First-principles data

1. SnCrRbSe4 in P1: PBE0 net moment 0.43 μB per atom
2. M-neodymium niobate: r²SCAN rms displacement at 298 K (Nd, a) 0.072 Å, rms displacement at 298 K (Nd, b) 0.064 Å, rms displacement at 298 K (Nd, c) 0.073 Å, rms displacement at 298 K (Nb, a) 0.072 Å, rms displacement at 298 K (Nb, b) 0.074 Å, rms displacement at 298 K (Nb, c) 0.065 Å
3. SrZnFeP2O8 in P-1: r²SCAN+U shifted to the HSE06 gap refractive index at 589 nm (at 34° from b) 1.73, refractive index at 589 nm (at 56° from b) 1.74, refractive index at 589 nm (at 35° from c) 1.76
4. BaLaNiO4 in I4mm: r²SCAN+U field gradient Vzz (Ba) 0.06 ×10²¹ V/m², field gradient's asymmetry (Ba) 0.00, quadrupole coupling size (Ba) 0.323 MHz, highest NQR line (Ba) 0.162 MHz, field gradient Vzz (La) -8.99 ×10²¹ V/m², field gradient's asymmetry (La) 0.00
5. tetragonal lead titanium oxide in P4mm, Cr in an interstitial position (Cr_i): HSE (remark: further charges may be stable) emission width at 300 K (electron capture at charge +3) 0.61 eV
6. TlMgSm in P-62m: HSE undoped Seebeck coefficient (300 K) -13 μV/K, undoped Seebeck coefficient (600 K) -23 μV/K, undoped Seebeck coefficient (900 K) -23 μV/K
7. Gd2ZnPo2O14S2 in P-1: r²SCAN distance to the next valence band of its spin 0.62 eV
8. Co4YSi2 in P4_2/mnm: r²SCAN log moment slope with log volume 1.63, hydrostatic bulk modulus 152 GPa
9. Sn7Fe8La21C12 in Fm-3m: r²SCAN bulk modulus 63 GPa
10. AlZn2Rh4Ti in P4/mmm: r²SCAN nearest neighbours (Rh–Al) 2.58 Å, nearest neighbours (Rh–Zn) 2.58 Å, nearest neighbours (Ti–Rh) 2.61 Å
11. RuBaTeO6 in P312: HSE calculated least direct gap 2.18 eV
12. Tl6Si2O7 in P-3: r²SCAN shear modulus 12.6 GPa, Young's modulus 31.4 GPa, Poisson ratio 0.25, density 7.12 g/cm³, hydrostatic bulk modulus 20.4 GPa, universal anisotropy index 0.18